First-principles data

CdMgSTe (Pmm2), -2.25% biaxial strain in the (100) plane / PBEsol (remark: doubtful: it relaxed to a cell whose proportions differ from the given one's by over 8%; without LO-TO splitting) / highest Γ-point phonon frequency 343 cm^-1
Mg₂YSi₂ (P4/mmm) / HSE06 (remark: without LO-TO splitting) / highest Γ-point phonon frequency 486 cm^-1
HfRhPtAl (I4̄m2) / PBEsol (remark: without LO-TO splitting) / highest Γ-point phonon frequency 299 cm^-1
RbK₂H₂F (I4/mmm), +0.75% biaxial strain in the (001) plane / PBEsol (remark: without LO-TO splitting) / highest Γ-point phonon frequency 743 cm^-1
ScOCl (Pmmn) / r2SCAN+rVV10 (remark: without LO-TO splitting) / highest Γ-point phonon frequency 594 cm^-1
MoAl12 (Im-3) / r2SCAN (remark: without LO-TO splitting) / highest Γ-point phonon frequency 380 cm^-1
YTaN₂O (Ima2) / MACE-MPA-0 (machine-learned potential) (remark: without LO-TO splitting) / highest Γ-point phonon frequency 898 cm^-1
Ba₅Sb₂OTe (P4/mmm) / N12 (remark: without LO-TO splitting) / highest Γ-point phonon frequency 215 cm^-1
SrAl₄S₇ (C2/c) / r2SCAN (remark: without LO-TO splitting) / highest Γ-point phonon frequency 527 cm^-1
LiCo(SO₄)F (P1̄) / r2SCAN+U (remark: without LO-TO splitting) / highest Γ-point phonon frequency 1175 cm^-1
SrScZn₄ (Pmmm), on the lattice of CaScZn4 / HSE06 (remark: without LO-TO splitting) / highest Γ-point phonon frequency 233 cm^-1
K₂TaNbO₆ (Imm2), +2% biaxial strain in the (010) plane, other dimensions held / r2SCAN (remark: without LO-TO splitting) / highest Γ-point phonon frequency 887 cm^-1
InRh₅S₈ (F4̄3m) / r2SCAN (remark: without LO-TO splitting) / highest Γ-point phonon frequency 403 cm^-1
Ga₂AlBP₄ (R3m), on the lattice of Ga2AlBAs4 / r2SCAN (remark: without LO-TO splitting) / highest Γ-point phonon frequency 660 cm^-1
scheelite-type KTcO₄, +0.8% biaxial strain in the (001) plane / PBEsol (remark: without LO-TO splitting) / highest Γ-point phonon frequency 922 cm^-1
Ca2Au3 (P-3m1) / PET-MAD-S 1.6 (machine-learned potential) (remark: without LO-TO splitting) / highest Γ-point phonon frequency 196 cm^-1